Computed values

r2SCAN run on Ti4CoIr3As4 (P-43m) finished: cell volume = 197.9 Å³, number of atoms in the cell = 12
PBEsol run on SrCu2P4 (I4/mmm) finished: unit cell volume = 252.8 Å³, number of formula units Z = 2
PET-MAD-S 1.6 (machine-learned potential) run on La6Ag5Al (Cmmm) finished: volume of the conventional unit cell = 658.7 Å³, number of atoms in the cell = 24, volume per atom = 27.44 Å³
r2SCAN+D3(BJ)-ATM run on InGaS2 (P-6m2) finished: unit cell volume = 192.8 Å³, number of formula units Z = 2
PBEsol run on In2GaYN4 (I-4) finished: unit-cell volume (Z = 2) = 238.3 Å³
PET-OMAD-S (machine-learned potential) run on NaCdP (P63mc) finished: cell volume (6 atoms) = 150.1 Å³
MACE-MPA-0 (machine-learned potential) run on SnSi2N4 (P21/m) finished: unit cell volume = 176.5 Å³, number of atoms in the cell = 14
r2SCAN run on TiOs3Al2 (P-3m1) finished: cell volume = 83.10 Å³, number of formula units Z = 1
r2SCAN run on VB3 (C2/m) finished: cell volume (16 atoms) = 123.4 Å³
SevenNet-l3i5 (machine-learned potential) run on Al2Cu (P4/mmm) finished: unit cell volume = 48.82 Å³, number of atoms in the cell = 3
LDA run on fcc Ti finished: volume of the conventional unit cell = 63.94 Å³, number of atoms in the cell = 4
r2SCAN run on BaSr2Pd2 (Cmc21) finished: volume of the unit cell (20 atoms) = 689.5 Å³
PET-OMat-S (machine-learned potential) run on PbCdSn2Sb4 (I-4) finished: unit-cell volume = 627.2 Å³, number of atoms in the cell = 16
r2SCAN+U run on Zn4FeScO7 (P3m1) finished: unit cell volume (13 atoms) = 151.5 Å³, volume per atom = 11.65 Å³
r2SCAN run on Ba2CuO2F2 (I4/mmm) finished: volume of the unit cell = 223.6 Å³, number of formula units Z = 2
PBEsol run on InSn3 (I4/mmm) finished: unit cell volume = 210.0 Å³, number of formula units Z = 2, volume per atom = 26.25 Å³
MACE-MPA-0 (machine-learned potential) run on RuMo (P-3m1) finished: volume of the unit cell = 59.65 Å³, number of formula units Z = 2, volume per atom = 14.91 Å³
r2SCAN run on ScCu5S (P4/mmm) finished: cell volume V (Z = 1) = 100.2 Å³
PET-MAD-S 1.6+D3(BJ) (machine-learned potential) run on Bi2S2Se (Immm) finished: conventional cell volume = 295.4 Å³, number of atoms in the cell = 10, volume per atom = 29.54 Å³
PBE+U run on HgZnTe2 (P3m1) finished: volume of the unit cell = 396.1 Å³, number of formula units Z = 3, volume per atom = 33.01 Å³
r2SCAN run on Co2FeN3 (Imm2) finished: unit-cell volume (Z = 2) = 113.3 Å³
MS2 run on PbSi (F-43m) finished: cell volume V (8 atoms) = 241.5 Å³, volume per atom = 30.18 Å³
r2SCAN run on SrGaAs (P3m1) finished: unit-cell volume = 78.06 Å³, number of atoms in the cell = 3
PET-OMat-S (machine-learned potential) run on SnGe3 (R3m) finished: unit cell volume (hexagonal axes) = 648.9 Å³, number of formula units Z = 6